Computed values

When NaSb2 [C2/m] is calculated with HSE, the cell volume (12 atoms) is 373.6 Å³.